SOCl2 (P-1)
functional: rev-vdW-DF2
cell volume V: 191.4 Å³
number of formula units Z: 2

SnMg₃O (Pm3̄m)
functional: r²SCAN0
volume of the unit cell: 80.77 Å³
number of atoms in the cell: 5
volume per atom: 16.15 Å³

monazite-type YPO₄
functional: r²SCAN+rVV10
volume of the unit cell: 269.3 Å³
number of atoms in the cell: 24
volume per atom: 11.22 Å³

In4P3As (R-3m)
functional: GFN1-xTB (tight binding)
unit cell volume (hexagonal axes): 476.1 Å³
number of atoms in the cell: 24

Li₂SiF₆ (P3̄m1)
functional: DFT (r2SCAN)
volume of the conventional unit cell (Z = 1): 129.2 Å³
volume per atom: 14.35 Å³

Cu₃Co₂ (R3̄m)
functional: DFT (PBEsol)
unit-cell volume (hexagonal axes, 15 atoms): 164.2 Å³

D022 Ni₃V
functional: DFT (PBE)
volume of the conventional unit cell (Z = 2): 89.92 Å³

GaInSe₂ (Pmn2₁)
functional: DFT (PBEsol)
conventional cell volume (8 atoms): 189.0 Å³

MgSnCl6 (R-3)
functional: DFT (r2SCAN)
unit cell volume (hexagonal axes): 571.0 Å³
number of atoms in the cell: 24

Cu2NiIrO6 (R3)
functional: r²SCAN+U
conventional cell volume (hexagonal axes): 298.8 Å³
number of atoms in the cell: 30
volume per atom: 9.960 Å³

1T-ZrSe₂ (P3̄m1)
functional: r²SCANh
unit-cell volume (Z = 1): 80.79 Å³
volume per atom: 26.93 Å³

B2 AgLi
functional: DFT (r2SCAN)
unit cell volume (2 atoms): 31.10 Å³

Sr₃Si₂Sb₄ (C2/c)
functional: LAK
unit cell volume: 1234 Å³
number of formula units Z: 4

FrRuF6 (R-3m)
functional: r²SCAN+rVV10
unit cell volume (hexagonal axes, 24 atoms): 442.1 Å³

LaNiSiH (P3m1)
functional: DFT (r2SCAN)
cell volume (4 atoms): 64.28 Å³

Ga₂Hf₇O₆ (C2/m)
functional: PET-OMat-S (machine-learned potential)
unit cell volume: 427.4 Å³
number of atoms in the cell: 30